Q: What does GGA-PBEsol give for Mg3SSe2 (Immm)?
A: The volume of the unit cell is 231.3 Å³ and the number of formula units Z is 2.

Task: estimate the r2SCAN+rVV10 result for Cs2AgBi (Cmme).
Answer: volume of the conventional unit cell (16 atoms) 702.2 Å³

Q: What does PET-OMat-S (machine-learned potential) give for ordered In0.5Ga0.5Sb (P3m1)?
A: The unit cell volume is 133.4 Å³ and the number of atoms in the cell is 4.

Q: What does HSE give for KAgLa2Cd2F12 (P-6)?
A: The conventional cell volume is 253.9 Å³ and the number of atoms in the cell is 18.

Task: estimate the LDA result for CdMnSe2 (R-3m).
Answer: volume of the unit cell (hexagonal axes) 241.7 Å³, number of formula units Z 3 and volume per atom 20.14 Å³

Task: estimate the r2SCAN+rVV10 result for NbSn2S2Se4 (C2/m).
Answer: unit-cell volume 438.9 Å³, number of formula units Z 2 and volume per atom 24.39 Å³

Task: estimate the r2SCANh result for CaAgO2 (C2/m).
Answer: volume of the conventional unit cell (16 atoms) 213.3 Å³

Task: estimate the rVV10 result for SrCaBi4O8 (Cm).
Answer: conventional cell volume 503.0 Å³ and number of formula units Z 2